Calculated properties

Crystal	Symmetry	Case	Theory	Cohesive energy [eV per atom]
orthorhombic zinc selenite	Pbca, orthorhombic	-	r2SCAN meta-GGA	3.70
B2 AlIr	-	based on the r2SCAN crystal structure	RPA	6.22
half-Heusler BiPdLa	-	-	r2SCAN meta-GGA	4.54
ThCr2Si2-type Pd2BaAs2	I4/mmm, tetragonal	-	r2SCAN meta-GGA	4.02
cubic dimagnesium plumbide	Fm-3m, cubic	based on the r2SCAN crystal structure	RPA	2.09